{"compound": "ZrPtS2Se2", "system": "2D form, isotropic in-plane strain of +1.5%", "method": "DFT (r2SCAN)", "remark": "doubtful", "electron affinity [eV]": 5.0}
{"compound": "tetragonal TiTaNbC3", "space_group": "I4mm, No. 107", "method": "PET-OMAD-S (machine-learned potential)", "bulk modulus [GPa]": 276}
{"compound": "Ca3Cu2O4Br2", "space_group": "I4/mmm", "method": "DFT (r2SCAN)", "least plasma energy over polarisations [eV]": 0.07, "share of sunlight that a flat surface absorbs [%]": 71, "plasmonic quality −ε1/ε2 at 633 nm": 0.00, "reflectance at 633 nm [%]": 14, "transmittance of daylight through a film 10 nm thick [%]": 91}
{"compound": "orthorhombic SrPdCd2", "space_group": "Cmcm, No. 63", "method": "DFT-PBEsol", "volume [Å³ per atom]": 23}